Simulation summary

compound & symmetry & method & result \\
\hline
V2Al & I4/mmm & r2SCAN & root-mean-square Fermi velocity 2.99 10⁵ m/s; ratio of the highest to the lowest plasma frequency 2.87 \\
Na2SrHgSb2 & Pmc21 & r2SCAN+rVV10 & density 5.52 g/cm³; cohesive energy 2.47 eV/atom \\
TiAgAl & I4mm & PBEsol & density of states within about 0.2 eV of the Fermi level 0.503 states/eV per atom; mean Fermi velocity 3.787 10⁵ m/s; shear modulus (Hill average) 62.47 GPa; Young's modulus (Hill average) 160.2 GPa; elastic constant C11 196.1 GPa; elastic constant C12 79.35 GPa \\
Sr2NCl & R-3m & LDA & bulk modulus 61 GPa \\